compound; space group; system; theory; remark; result
TiVGe4; F222; biaxially strained by +2.4% in the (001) plane; r2SCAN; -; "maximum first-shell Ti–neighbour separation r_max 2.912 Å; relative change in the (001) interplanar spacing -1.077 %"
Hf3Fe8Ga; R3m; -; r2SCAN; -; density of states at the Fermi energy 0.52 per eV per atom
RaReO4; I41/a; -; r2SCAN; -; "zz component of the O electric-field-gradient tensor in its principal axis system 4.64 ×10²¹ V/m²; EFG asymmetry (O) 0.85; absolute value of the nuclear quadrupole coupling constant of oxygen 2.87 MHz; frequency of the uppermost O NQR line 0.778 MHz"
TaVMo2; P4/mmm; -; r2SCAN; -; cell volume per atom 15.5 Å³/atom
C16H10O5; Pc; -; r2SCAN+rVV10 shifted to the HSE06 gap; -; "photon energy at which the direct absorption coefficient reaches 1 μm⁻¹ 4.62 eV; calculated E_onset − Eg 0.33 eV; photon energy at which the direct absorption coefficient reaches 10 μm⁻¹ 4.68 eV; α at 589 nm (direct transitions only) 0.00 per μm; ideal solar cell efficiency for a 0.5 μm thick absorber with direct absorption only 0.0 %"
Ti2MnPd; P4/mmm; -; r2SCAN; -; formation enthalpy -0.39 eV per atom
Ba2EuBiO6; P-1; -; r2SCAN; -; "average atomic basin volume of barium from Bader analysis 23.8 Å^3; average atomic basin volume of europium from Bader analysis 14.5 Å^3; average atomic basin volume of bismuth from Bader analysis 12.2 Å^3; average atomic basin volume of oxygen from Bader analysis 14.7 Å^3"
ordered Zr0.5Ti0.5FeIrGa; P-4m2; -; MACE-MPA-0 (machine-learned potential); -; compression modulus 176 GPa
barium hexaferrite (BaFe12O19); -; -; r2SCAN+D4; the highest polar mode's; zone-center TO phonon frequency 664 cm⁻¹
Yb2RhRuO6; C2/m; -; r2SCAN; -; formation enthalpy -2.17 eV per atom
ScAgZn14; Amm2; -; r2SCAN; -; "reflection dip wavelength λ_dip 600 nm; dip reflectance 73 %"
Zr6Pt2P; P-62m; -; r2SCAN; metallic, and in good metals electrons carry most of the heat; "bulk/shear modulus ratio 5.39; longitudinal speed of sound 4.48 km/s; S-wave velocity VS 1.73 km/s; average sound speed v_avg 1.96 km/s; Debye temp. 216 K; minimum lattice thermal conductivity κ_min 0.60 W/mK"
Ni2CoTe4; Imma; -; r2SCAN; -; compression modulus 88 GPa
TiNb2Mo6; P-1; -; r2SCAN; -; calculated bandgap energy 0.00 eV
Ca2CuAg; P4/mmm; -; r2SCAN; -; "ε″ (interband, 0.5 eV) 7.4; ε″ (interband, 0.75 eV) 3.3; ε″ (interband, 1 eV) 3.6; ε″ (interband, 1.25 eV) 6.0; ε″ (interband, 1.5 eV) 6.6; ε″ (interband, 2 eV) 8.7"
La2Ir4PtGe3; P-4m2; -; r2SCAN; metallic, and in good metals electrons carry most of the heat; "bulk/shear modulus ratio 3.82; longitudinal speed of sound 4.19 km/s; S-wave velocity VS 1.84 km/s; average sound speed v_avg 2.08 km/s; Debye temp. 233 K; minimum lattice thermal conductivity κ_min 0.62 W/mK"